Simulation summary

## RaPuBr6 (R-3)
r2SCAN+rVV10 results
volume of the unit cell (hexagonal axes, Z = 3): 907.4 Å³
volume per atom: 37.81 Å³

## Cr3TiO6 (P1)
r2SCAN+U results
volume of the unit cell: 99.90 Å³
number of atoms in the cell: 10
volume per atom: 9.990 Å³

## InGaTe2 (P63mc)
LDA results
volume of the unit cell: 247.4 Å³
number of formula units Z: 2
volume per atom: 30.93 Å³

## CaRhPdAs2 (I-4m2)
r2SCAN results
volume of the unit cell: 185.0 Å³
number of formula units Z: 2

## AgYPo2 (R-3m)
PET-MAD-S 1.6 (machine-learned potential) results
volume of the unit cell (hexagonal axes): 379.1 Å³
number of formula units Z: 3

## In3NSb2 (P3m1)
LDA results
volume of the unit cell (Z = 1): 161.7 Å³
volume per atom: 26.95 Å³

## InGa5N3PAs2 (Cm)
r2SCAN results
volume of the unit cell (Z = 2): 411.5 Å³
volume per atom: 17.14 Å³

## LaSc3As4S4 (Pm)
HSE06 results
volume of the unit cell: 247.5 Å³
number of formula units Z: 1
volume per atom: 20.63 Å³

## D022 zirconium trialuminide
SCAN results
volume of the unit cell: 139.1 Å³
number of formula units Z: 2
volume per atom: 17.39 Å³

## ThSnGe (Cmcm)
r2SCAN results
volume of the unit cell (Z = 4): 309.8 Å³

## ZrTi2CuN (P4/mmm)
HSEsol+SOC results
volume of the unit cell (5 atoms): 71.11 Å³
volume per atom: 14.22 Å³

## Li2MgCl4 (Cmmm)
SCAN+rVV10 results
volume of the unit cell (Z = 2): 262.8 Å³
volume per atom: 18.77 Å³